Calculated properties

tetragonal BaAgGaSn2 (space group I-4m2)
functional: r²SCAN
interband ε2 (3 eV): 15
interband ε2 (5 eV): 5.2

trigonal YMgZn2Ga2 (space group P-3m1)
functional: r²SCAN
interband ε2 (3 eV): 20
interband ε2 (5 eV): 8.0

ScNi2Si (space group P63/mmc)
functional: r²SCAN
interband ε2 (0.5 eV): 22
interband ε2 (0.75 eV): 36
interband ε2 (1 eV): 39
interband ε2 (1.25 eV): 20
interband ε2 (1.5 eV): 14
interband ε2 (2 eV): 11

orthorhombic MoPd3 (space group Pmmn)
functional: r²SCAN
interband ε2 (3 eV): 27
interband ε2 (5 eV): 6.8

Mg3ZrRh4 (space group P4/mmm)
functional: r²SCAN
interband ε2 (0.5 eV): 36
interband ε2 (0.75 eV): 48
interband ε2 (1 eV): 27
interband ε2 (1.25 eV): 20
interband ε2 (1.5 eV): 23
interband ε2 (2 eV): 20

orthorhombic CoSnS (space group Pmn21)
functional: r²SCAN
interband ε2 (3 eV): 15
interband ε2 (5 eV): 10

LaYIn2 (space group P4/mmm)
functional: r²SCAN
interband ε2 (0.5 eV): 15
interband ε2 (0.75 eV): 28
interband ε2 (1 eV): 46
interband ε2 (1.25 eV): 43
interband ε2 (1.5 eV): 33
interband ε2 (2 eV): 23

tetragonal Ba4Pd2Pt (space group I-42d)
functional: r²SCAN
interband ε2 (0.5 eV): 32
interband ε2 (0.75 eV): 17
interband ε2 (1 eV): 17
interband ε2 (1.25 eV): 16
interband ε2 (1.5 eV): 12
interband ε2 (2 eV): 9.1

orthorhombic NbRu4Ga3 (space group Pmmm)
functional: r²SCAN
interband ε2 (0.5 eV): 33
interband ε2 (0.75 eV): 18
interband ε2 (1 eV): 14
interband ε2 (1.25 eV): 15
interband ε2 (1.5 eV): 16
interband ε2 (2 eV): 21

cubic ZrCoRhIn (space group F-43m)
functional: r²SCAN
interband ε2 (3 eV): 16
interband ε2 (5 eV): 10

monoclinic Y6CN2S3 (space group C2/m)
functional: r²SCAN
interband ε2 (3 eV): 3.0
interband ε2 (5 eV): 5.7

tetragonal Hf2TiFe3 (space group P4/mmm)
functional: r²SCAN
interband ε2 (3 eV): 25
interband ε2 (5 eV): 12

orthorhombic NbVFe (space group Imma)
functional: r²SCAN
interband ε2 (3 eV): 21
interband ε2 (5 eV): 12

hexagonal Sc2AsP (space group P63/mmc)
functional: r²SCAN
interband ε2 (3 eV): 14
interband ε2 (5 eV): 8.3

hexagonal Pt2GaSi2 (space group P63/mmc)
functional: r²SCAN
interband ε2 (3 eV): 11
interband ε2 (5 eV): 7.3

orthorhombic Y4CuGe8 (space group Pmm2)
functional: r²SCAN
interband ε2 (3 eV): 13
interband ε2 (5 eV): 10

rhombohedral CaGeSi (space group R-3m)
functional: r²SCAN
interband ε2 (3 eV): 21
interband ε2 (5 eV): 11

tetragonal WFe2Ni (space group I-4m2)
functional: r²SCAN
interband ε2 (3 eV): 30
interband ε2 (5 eV): 11

monoclinic Ti2W3As4 (space group Cm)
functional: r²SCAN
interband ε2 (0.5 eV): 65
interband ε2 (0.75 eV): 43
interband ε2 (1 eV): 39
interband ε2 (1.25 eV): 30
interband ε2 (1.5 eV): 24
interband ε2 (2 eV): 21

Ba2LaB18 (space group P4/mmm)
functional: r²SCAN
interband ε2 (0.5 eV): 6.9
interband ε2 (0.75 eV): 11
interband ε2 (1 eV): 3.2
interband ε2 (1.25 eV): 1.2
interband ε2 (1.5 eV): 0.66
interband ε2 (2 eV): 1.1

orthorhombic CaIrZnAl (space group Cmc21)
functional: r²SCAN
interband ε2 (0.5 eV): 60
interband ε2 (0.75 eV): 44
interband ε2 (1 eV): 27
interband ε2 (1.25 eV): 22
interband ε2 (1.5 eV): 19
interband ε2 (2 eV): 18

orthorhombic Mg2Ag2Ga (space group Cmc21)
functional: r²SCAN
interband ε2 (0.5 eV): 86
interband ε2 (0.75 eV): 83
interband ε2 (1 eV): 64
interband ε2 (1.25 eV): 42
interband ε2 (1.5 eV): 29
interband ε2 (2 eV): 17

LaRuSn3 (space group I4mm)
functional: r²SCAN
interband ε2 (0.5 eV): 19
interband ε2 (0.75 eV): 32
interband ε2 (1 eV): 21
interband ε2 (1.25 eV): 28
interband ε2 (1.5 eV): 33
interband ε2 (2 eV): 20

tetragonal Ca2CoPdN (space group P4/mmm)
functional: r²SCAN
interband ε2 (0.5 eV): 34
interband ε2 (0.75 eV): 54
interband ε2 (1 eV): 26
interband ε2 (1.25 eV): 16
interband ε2 (1.5 eV): 14
interband ε2 (2 eV): 14

orthorhombic IrGa3 (space group Cmcm)
functional: r²SCAN
interband ε2 (0.5 eV): 28
interband ε2 (0.75 eV): 30
interband ε2 (1 eV): 36
interband ε2 (1.25 eV): 28
interband ε2 (1.5 eV): 22
interband ε2 (2 eV): 19

tetragonal SrIr2Al2 (space group P4/nmm)
functional: r²SCAN
interband ε2 (3 eV): 13
interband ε2 (5 eV): 4.7

hexagonal UCo4B (space group P6/mmm)
functional: r²SCAN
interband ε2 (0.5 eV): 67
interband ε2 (0.75 eV): 51
interband ε2 (1 eV): 41
interband ε2 (1.25 eV): 46
interband ε2 (1.5 eV): 35
interband ε2 (2 eV): 31

tetragonal LaPt2As2 (space group P4/nmm)
functional: r²SCAN
interband ε2 (0.5 eV): 42
interband ε2 (0.75 eV): 43
interband ε2 (1 eV): 35
interband ε2 (1.25 eV): 21
interband ε2 (1.5 eV): 14
interband ε2 (2 eV): 15

ScPtP (space group P-6m2)
functional: r²SCAN
interband ε2 (0.5 eV): 18
interband ε2 (0.75 eV): 14
interband ε2 (1 eV): 6.7
interband ε2 (1.25 eV): 12
interband ε2 (1.5 eV): 16
interband ε2 (2 eV): 11

cubic Nb6PtSb (space group Pm-3)
functional: r²SCAN
interband ε2 (3 eV): 19
interband ε2 (5 eV): 10

ZrPd4Zn5 (space group P4/mmm)
functional: r²SCAN
interband ε2 (0.5 eV): 95
interband ε2 (0.75 eV): 54
interband ε2 (1 eV): 47
interband ε2 (1.25 eV): 27
interband ε2 (1.5 eV): 14
interband ε2 (2 eV): 9.6

orthorhombic La3Rh2Cu2Si4 (space group Immm)
functional: r²SCAN
interband ε2 (0.5 eV): 46
interband ε2 (0.75 eV): 30
interband ε2 (1 eV): 30
interband ε2 (1.25 eV): 21
interband ε2 (1.5 eV): 18
interband ε2 (2 eV): 13